DFT results

HSE06 hybrid DFT predicts that ScPt2Al (space group Fm-3m) has a ΔE_f of -1.28 eV/atom.